* NaZnHP2O7 (P-1): r2SCAN meta-GGA shear modulus of elasticity 35.7 GPa, tensile modulus 90.6 GPa, Poisson ratio (ν) 0.27, volumetric mass density 3.39 g/cm3, hydrostatic bulk modulus 64.1 GPa, universal anisotropic index 0.46
* CaTh(PO4)2 (P21): r2SCAN meta-GGA shear modulus of elasticity 55 GPa, tensile modulus 141 GPa
* HfZr5Ru6 (Immm): r2SCAN meta-GGA shear modulus of elasticity 91.5 GPa, tensile modulus 237 GPa, Poisson ratio (ν) 0.30, volumetric mass density 9.96 g/cm3, hydrostatic bulk modulus 194 GPa, universal anisotropic index 0.44
* BiSbCl6 (Pmn2_1): r2SCAN meta-GGA shear modulus of elasticity 6 GPa, tensile modulus 14 GPa
* PdCaBa3 (Pm-3m): r2SCAN meta-GGA shear modulus of elasticity 9.8 GPa, tensile modulus 24.7 GPa, Poisson ratio (ν) 0.26, volumetric mass density 3.66 g/cm3, hydrostatic bulk modulus 17.0 GPa, universal anisotropic index 0.00
* InI (Fm-3m): r²SCAN+rVV10 shear modulus of elasticity 6 GPa, tensile modulus 17 GPa
* orthorhombic SnPd: r2SCAN meta-GGA shear modulus of elasticity 39.9 GPa, Poisson ratio (ν) 0.34, volumetric mass density 9.60 g/cm3, hydrostatic bulk modulus 106 GPa, universal anisotropic index 2.3, ratio of bulk to shear moduli (K/G) 2.71
* ordered Sr0.5Ca0.5S (R-3m): r²SCAN+rVV10 shear modulus of elasticity 39.4 GPa, tensile modulus 96.5 GPa, Poisson ratio (ν) 0.22, volumetric mass density 3.19 g/cm3, hydrostatic bulk modulus 58.4 GPa, universal anisotropic index 0.42
* Au3PbO6 (C2/m): r2SCAN meta-GGA shear modulus of elasticity 30 GPa, tensile modulus 81 GPa
* Sn2Rh2Ca (P4/nmm): r2SCAN meta-GGA shear modulus of elasticity 24.9 GPa, tensile modulus 69.3 GPa, Poisson ratio (ν) 0.39, volumetric mass density 7.54 g/cm3, hydrostatic bulk modulus 105 GPa, universal anisotropic index 0.29
* IrBiBa2O6 (P-1): r2SCAN meta-GGA shear modulus of elasticity 42.4 GPa, tensile modulus 115 GPa, Poisson ratio (ν) 0.36, volumetric mass density 8.39 g/cm3, hydrostatic bulk modulus 137 GPa, universal anisotropic index 0.30
* Ga2Ni4La2Ca (C2/m): r2SCAN meta-GGA shear modulus of elasticity 24.2 GPa, tensile modulus 66.2 GPa, Poisson ratio (ν) 0.36, volumetric mass density 6.63 g/cm3, hydrostatic bulk modulus 80.4 GPa, universal anisotropic index 1.8